hybrid DFT (HSE06) predicts that CoCu3 intermetallic [#221] has a unit cell volume of 48.84 Å³, a number of atoms in the cell of 4 and a volume per atom of 12.21 Å³. DFT (PBEsol) predicts that Pb2CdS3 (lead cadmium sulfide) [#71] has a volume of the unit cell of 283.2 Å³ and a number of atoms in the cell of 12. hybrid DFT (HSE06) predicts that Mg3Rh2CuIn3 intermetallic [#189] has a volume of the conventional unit cell (Z = 1) of 157.7 Å³. DFT (PBEsol) predicts that Ni2In-type BaF2 has a volume of the conventional unit cell (6 atoms) of 98.17 Å³ and a volume per atom of 16.36 Å³. EAM (force field) predicts that Co3PdPt2 intermetallic [#38] has a unit cell volume (Z = 2) of 153.2 Å³. DFT (PBE) gives RbBiSe2 [R-3m] a unit cell volume (hexagonal axes) of 397.2 Å³, a number of atoms in the cell of 12 and a volume per atom of 33.10 Å³. DFT (PBEsol) predicts that Zr2MoGe6 (zirconium molybdenum germanide) [#21] has a unit cell volume (Z = 2) of 299.0 Å³. PET-OMat-S+D3(BJ) (machine-learned potential) predicts that NaAgIn2Te4 (sodium silver indium telluride) [#121] has a unit cell volume (16 atoms) of 564.2 Å³. DFT (r2SCAN) predicts that CdNpMoO6 (cadmium neptunium molybdenum oxide) [#102] has a unit cell volume (18 atoms) of 242.3 Å³. DFT (r2SCAN) predicts that BiPdPtO6 (bismuth palladium platinum oxide) [#163] has a unit-cell volume (Z = 2) of 223.7 Å³. DFT (r2SCAN) predicts that ordered PbGe0.6Si0.4 [#160] has a cell volume V (hexagonal axes) of 858.7 Å³ and a number of atoms in the cell of 30. MACE-MPA-0 (machine-learned potential) gives AsPO5 [#9] a volume of the unit cell of 427.3 Å³ and a number of atoms in the cell of 28. DFT-LDA gives CaZn2GaAl intermetallic [#44] a cell volume (Z = 2) of 178.0 Å³. DFT (r2SCAN) predicts that HfTa2Ru3 intermetallic [#65] has a volume of the conventional unit cell (Z = 2) of 193.1 Å³. r²SCAN+D3(BJ) predicts that layered perovskite Ti3La2Na2O10 has a unit cell volume of 417.2 Å³, a number of atoms in the cell of 34 and a volume per atom of 12.27 Å³. r²SCANh gives Tl3NbO4 (thallium niobium oxide) [#173] a volume of the conventional unit cell of 395.2 Å³ and a number of atoms in the cell of 16. r²SCAN+D4 gives GeSe [#31] a unit cell volume of 95.12 Å³ and a number of atoms in the cell of 4. r²SCAN+rVV10 predicts that C14H10Cl4 [#4] has a unit cell volume of 653.0 Å³, a number of atoms in the cell of 56 and a volume per atom of 11.66 Å³. DFT (r2SCAN) predicts that Sc2Pt3Sn intermetallic [#164] has a unit cell volume (Z = 2) of 213.6 Å³. PET-OMat-S (machine-learned potential) predicts that Ti3Mo3N4 [P4mm] has a cell volume V of 111.1 Å³ and a number of atoms in the cell of 10. PET-OMat-S (machine-learned potential) predicts that LiTiRhPb [F-43m] has a conventional cell volume (16 atoms) of 262.2 Å³. DFT (r2SCAN) predicts that Mo4K5O14F [#15] has a volume of the unit cell (96 atoms) of 1594 Å³. CHGNet 0.3.0 (machine-learned potential) predicts that hcp Cr [P63/mmc] has a unit cell volume (2 atoms) of 23.85 Å³. DFT (r2SCAN) gives NaP (sodium phosphide) [#19] a volume of the conventional unit cell (16 atoms) of 340.0 Å³ and a volume per atom of 21.25 Å³. DFT (PBEsol) gives MnFe3PtNi3 [Imm2] a conventional cell volume of 183.7 Å³ and a number of formula units Z of 2. r²SCAN+rVV10 predicts that CaCuBi [P63/mmc] has a unit cell volume of 146.2 Å³, a number of atoms in the cell of 6 and a volume per atom of 24.37 Å³. MACE-MPA-0 (machine-learned potential) gives α-HGaO2 a unit-cell volume of 136.5 Å³ and a number of atoms in the cell of 16. DFT (r2SCAN) predicts that BaS8 (barium sulfide) [#5] has a unit cell volume (Z = 2) of 523.1 Å³. DFT (r2SCAN) predicts that Nb5GaSi2 [I4/mcm] has a conventional cell volume (Z = 4) of 524.8 Å³. r²SCAN+rVV10 gives CSe2 [#205] a unit-cell volume (12 atoms) of 352.0 Å³ and a volume per atom of 29.34 Å³. DFT (r2SCAN) predicts that YMg2Pt intermetallic [#63] has a cell volume of 348.6 Å³ and a number of formula units Z of 4. r²SCAN+U gives columbite-type V2NiO6 [#60] a conventional cell volume (36 atoms) of 354.2 Å³.